Computed values

SrHfTeO6 (space group P-31c), holes; HSE06 + spin-orbit coupling; S (600 K, doping 1e+18 cm⁻³): 795 uV/K; S (600 K, doping 1e+19 cm⁻³): 596 uV/K; S (600 K, doping 1e+20 cm⁻³): 398 uV/K; S (600 K, doping 1e+21 cm⁻³): 204 uV/K
Mo<sub>x</sub>W<sub>1−x</sub>Se<sub>2</sub> (x = 0.5)/WSeTe heterobilayer; r2SCAN+rVV10; binding energy per unit area: 17.8 meV Å⁻²; interlayer spacing: 3.75 Å; interface dipole (ID): 0.0934 eV
Sr<sub>3</sub>Ni<sub>2</sub>O<sub>5</sub> (space group Immm); r2SCAN+U; rms vibrational amplitude of strontium along a single axis at T = 0 K: 0.037 Å; rms vibrational amplitude of nickel along a single axis at T = 0 K: 0.037 Å; rms vibrational amplitude of oxygen along a single axis at T = 0 K: 0.058 Å
Ba<sub>2</sub>Au<sub>5</sub>Ga<sub>5</sub> (space group Amm2); r²SCAN; Re ε<sub>r</sub> at 633 nm wavelength: -4.0; imaginary part of the relative permittivity at 633 nm: 25
amorphous Si27Sb8As7Se58; r2SCAN+rVV10 (remark: a learned potential made the glass); harmonic specific heat at 500 K: 0.351 J/(g K); harmonic specific heat at 600 K: 0.355 J/(g K)
indium replacing germanium at the interface between NiGe(001) and Ge(001), 1.03×10¹⁴ cm⁻²; r²SCAN (remark: the Fermi level reaches a band edge; an idealized interface; this method failed its lab check); n-type Schottky barrier Φ<sub>Bn</sub>: 0.39 eV; Schottky barrier height to p-type material, φ<sub>Bp</sub>: -0.04 eV
amorphous Ti<sub>0.6</sub>Sc<sub>0.4</sub>O<sub>1.31</sub>N<sub>0.33</sub>/Si gate stack; dielectric-dependent PBE0 (remark: a learned potential made the glass; this method failed its lab check); theoretical E<sub>g</sub> (insulator): 3.796 eV
NiVO4 (space group Cm); r2SCAN+U; ratio of bulk to shear moduli (K/G): 2.26; P-wave velocity V<sub>P</sub>: 6.22 km/s; transverse wave speed c<sub>T</sub>: 3.28 km/s; Debye velocity: 3.67 km/s; Debye temperature θ<sub>D</sub>: 508 K; κ<sub>min</sub>: 1.5 W/m·K
amorphous Y<sub>0.9</sub>Ga<sub>0.1</sub>O<sub>1.5</sub>/4H-SiC gate stack; r2SCAN with hybrid band edges (remark: a learned potential made the glass); ΔE<sub>v</sub> (4H-SiC relative to Y<sub>0.9</sub>Ga<sub>0.1</sub>O<sub>1.5</sub>): 2.67 eV
Ca3Ta2O8 (space group Cmce); r²SCAN; bulk modulus K: 87 GPa
ScYAl2N4 (space group P2/m); r²SCAN; formation energy from the elements: -1.6 eV/atom
Sr<sub>4</sub>GeSI<sub>2</sub> (space group P2/m); r²SCAN; lowest q = 0 optical phonon frequency ν<sub>opt</sub> (minus sign if imaginary): 50.20 cm-1
monoclinic ZrO<sub>2</sub>, Al<sub>Zr</sub>–Sc<sub>Zr</sub>; HSE (remark: the host may rearrange around Al_Zr–Sc_Zr(0)); metastable (0/-) charge transition level above the VBM: 1.48 eV; metastable (0/-) charge transition level below the CBM: 3.73 eV
YZn<sub>3</sub>/6H-SiC(0001) metal-semiconductor junction; r2SCAN with HSE06 band edges (remark: this method failed its lab check); Schottky barrier Φ<sub>n</sub>: 0.93 eV; Schottky barrier Φ<sub>p</sub>: 1.98 eV
Ba3PtAg2 (space group P2/m); r²SCAN; Re ε<sub>r</sub> at 633 nm wavelength: -1.6; imaginary part of the relative permittivity at 633 nm: 8.5
RhSi2 (space group Cmce), neutral Rh vacancy, 48-atom cell, Si-rich; SOGGA (remark: doubtful: it includes the strain energy of another functional's geometry); energy of formation: 1.2 eV